Simulation summary

[DFT-r2SCAN] CaZn2Al2 (I4/mmm): unscreened plasma energy of free electrons = 6.37 eV, least unscreened plasma energy over polarisations = 6.00 eV, lowest plasmon = 13.10 eV, sunlight absorbed by an opaque piece = 37 %, daylight through a 10 nm film = 18 %, width of hyperbolic range = 0.00 eV